PBEsol+DMFT predicts that a La2IrPd(110) slab (Fm-3m) (film thickness 10.1 Å) has an electronic specific heat coefficient of 6.612 mJ/(mol K²).
PBEsol+DMFT predicts that a Nb2CoSi2(010) slab (C2/m) (film thickness 5.5 Å) has an electronic specific heat coefficient of 15.845 mJ/(mol K²).
PBEsol+DMFT predicts that HfRhP (P-62m) has an electronic specific heat coefficient of 2.628 mJ/(mol K²).
Measurements on TaNi2Al (Fm-3m) find a Sommerfeld coefficient of 10.008 mJ/(mol K²) (Heusler). PBEsol+DMFT predicts that Heusler TaNi2Al has an electronic specific heat coefficient of 5.584 mJ/(mol K²).
PBEsol+DMFT predicts that HfVSe2Te2 (P-6m2) has an electronic specific heat coefficient of 26.496 mJ/(mol K²).
PBEsol+DMFT gives a NbRh2Al3(110) slab (P4/mmm) (film thickness 6.2 Å) an electronic specific heat coefficient of 14.088 mJ/(mol K²).
PBEsol+DMFT predicts that a Co4CuGa5(110) slab (P4/mmm) (film thickness 6.0 Å) has an electronic specific heat coefficient of 40.26 mJ/(mol K²).
PBEsol+DMFT predicts that TiTaO4 (P2/c) has an electronic specific heat coefficient of 43.266 mJ/(mol K²).